DFT results

Task: estimate the r2SCAN meta-GGA result for SrAl₃ (Pmmn).
Answer: mean Bader basin volume (Sr) 20.8 Å³ and mean Bader basin volume (Al) 24.2 Å³

Task: estimate the r²SCAN with HSE06 band edges result for substitutional N on the O site in barium metaantimonate (P3̄1m) (at the allowed chemical potentials that minimize its formation energy).
Answer: formation energy with Fermi level at valence band top (charge +1) 1.97 eV, formation energy with Fermi level at valence band top (charge 0) 3.40 eV and formation energy with Fermi level at valence band top (charge -1) 6.40 eV

Task: estimate the r2SCAN meta-GGA result for the (001) facet of neodymium borate (Pnma) (outermost layer O, subsurface Nd) (remark: 4f levels left out).
Answer: filled surface states above valence top 0.21 eV, empty surface states below conduction bottom 0.76 eV and tensile surface stress averaged over directions 0.7 N/m

Task: estimate the r2SCAN meta-GGA result for Zr₂Pd₃Cd (P4mm).
Answer: net moment 0.00 μB/atom

Q: What does r2SCAN meta-GGA give for Sc₆ZrIn (P4/mmm)?
A: The shear modulus is 35.7 GPa, the Young's modulus is 90.1 GPa, the Poisson ratio is 0.26, the density is 4.15 g/cm³, the hydrostatic bulk modulus is 63.4 GPa and the universal anisotropy index is 1.6.

Q: What does r²SCAN+rVV10 give for Ba₄SbAsO (Cmcm)?
A: The electrons per atom (filled shells, As 4s) is 1.8, the band centre from the valence band top (filled shells, As 4s) is -8.89 eV, the electrons per atom (filled shells, As 4p) is 4.8, the band centre from the valence band top (filled shells, As 4p) is -0.90 eV, the electrons per atom (filled shells, O 2p) is 5.3 and the band centre from the valence band top (filled shells, O 2p) is -2.79 eV.

Q: What does TM give for ordered In₀.₂Ga₀.₂Al₀.₆Sb (Imm2)?
A: The hole mass (harmonic mean over directions) is 0.160 m_e.

Q: What does r2SCAN meta-GGA give for ZrTa₂Pd₉ (I4/mmm)?
A: The density is 12.60 g/cm³, the energy above competing phases is 14 meV/atom, the cohesive energy is 5.46 eV/atom and the states at Fermi level is 0.31 per eV per atom.

Q: What does the study of a defect (r²SCAN, against HSE06's band edges) give for Se at an interstitial site in ordered Hf₀.₅Ti₀.₅O₂ (P1̄)?
A: The defect's formation energy in mid-gap, under the growth that favours it is 5.39 eV and the interstitial's formation energy in mid-gap, from its element is 5.39 eV.

Q: What does HSE06 hybrid DFT give for electrons in ordered Hf₀.₈₇₅Zr₀.₁₂₅O₂ (P1̄)?
A: The highest power factor over relaxation time (300 K) is 6.7 ×10¹⁰ W/(m K² s), the highest power factor over relaxation time (600 K) is 13 ×10¹⁰ W/(m K² s) and the highest power factor over relaxation time (900 K) is 16 ×10¹⁰ W/(m K² s).

Q: What does vdW-DF3-opt2 give for NiTaNb₂W₄ (C2/m) (-2% isotropic strain within the (001) plane)?
A: The density of states within about 0.2 eV of the Fermi level is 0.785 states/eV per atom.

Task: estimate the r2SCAN meta-GGA result for HfTiCSe (R3m).
Answer: mean interband ε2 from 800 to 2500 nm 30